[r2SCAN+rVV10] amorphous Si64C36 at 2.618 g/cm³ (remark: a learned potential made the glass): vibrational entropy at 300 K = 1.64 k_B per atom, zero-point energy = 86.1 meV/atom
[r2SCAN meta-GGA] W3Ta4Ti4 [No. 12]: energy above hull = 52 meV/atom, cohesive energy = 6.78 eV/atom, states at Fermi level = 0.89 per eV per atom, unenhanced Sommerfeld coefficient = 23.1 mJ/(mol K²), density = 13.05 g/cm³, formation energy with spin-orbit coupling = -0.005 eV/atom
[r2SCAN meta-GGA] IrMo2B2 [No. 127]: energy above hull = 57 meV/atom, cohesive energy = 6.57 eV/atom, states at Fermi level = 0.37 per eV per atom, unenhanced Sommerfeld coefficient = 4.35 mJ/(mol K²), density = 11.99 g/cm³, formation energy with spin-orbit coupling = -0.413 eV/atom
[r2SCAN+rVV10] CdBr2 [No. 166]: vibrational entropy (50 K) = 25.5 J/(mol K), vibrational entropy (100 K) = 60.9 J/(mol K), vibrational entropy (200 K) = 107.4 J/(mol K), vibrational entropy (298 K) = 135.9 J/(mol K), vibrational entropy (600 K) = 187.8 J/(mol K), vibrational entropy (1000 K) = 225.9 J/(mol K); vs experiment: CdBr2 (hexagonal): standard entropy 137.2 J/(mol K) (298 K)